| crystal | space group | case | functional | remark | result |
|---|---|---|---|---|---|
| GeSb2Te4 | - | sheet, -0.75% biaxial strain in its plane | PBE | doubtful | ionization potential (IP) 4.5 eV |
| CdTiP$_2$O$_8$ | C2/m | temperature: 300 | Boltzmann equation in PET-MAD (on a structure that the potential relaxed and DFT didn't) | - | phonon mean-free-path at a normalised accumulated thermal conductivity of 0.5 at room temperature (Peierls–Boltzmann equation, ML interatomic potential) 3.8 nm |
| TaO(AsO$_4$) | P4/n | - | r2SCAN+rVV10 | - | average volume per atom 12 Å³/atom |
| B1 BaS | - | P = 1.5 GPa | LDA | - | linear birefringence (e-ray index minus o-ray index) 0.000 |